formula	symmetry	system	functional	remark	result
MnBr2·2H2O	C2/m	-	r2SCAN+U+rVV10 and HSE06	has imaginary modes	largest ωLO among the polar modes 3653 1/cm
pyrochlore Tl2Mn2O7	-	temperature: 600 K	r2SCAN+U	-	median mean free path (MFP) of heat-conducting phonons 2.6 nm; median group velocity vg of the heat carriers 2.7 km/s; median lifetime of heat-carrying phonons 1.6 ps
Nb3Co	Pm-3n	-	TM	-	DOS within ~0.2 eV of EF 0.825 states/eV per atom
MgAs2Te4	R-3m	-	r2SCAN+rVV10	-	E_f -0.26 eV atom⁻¹
MgIn2Te4	I-4	electrons	r2SCAN+SOC	-	S (600 K, doping 1e+18 cm⁻³) -527 uV/K; S (600 K, doping 1e+19 cm⁻³) -342 uV/K; S (600 K, doping 1e+20 cm⁻³) -199 uV/K; S (600 K, doping 1e+21 cm⁻³) -93 uV/K
Cs2SrF4	I4/mmm	under 2 GPa	HSE06	-	unit cell dimension a 4.679 Å; cell length c 14.74 Å; mass density 4.419 g/cm3; average nearest-neighbour interatomic distance 2.482 Å; minimum first-shell coordination distance d_min of F 2.339 Å; first-shell F bond distance (max.) 2.385 Å
Hf2NbSe3Te3	P3m1	ε_biax = +2% in the (0001) plane	r2SCAN+rVV10	-	unit cell dimension a 3.831 Å; cell length c 19.43 Å; mass density 7.191 g/cm3; average nearest-neighbour interatomic distance 2.753 Å; minimum first-shell coordination distance d_min of Se 2.652 Å; first-shell Se bond distance (max.) 2.685 Å
C16H8F4I2N2O2	P-1	-	r2SCAN+rVV10	-	ΔE_hull 438 meV atom⁻¹; E_coh 5.01 eV atom⁻¹; mass density 2.33 g/cm3; formation energy with SOC -0.191 eV atom⁻¹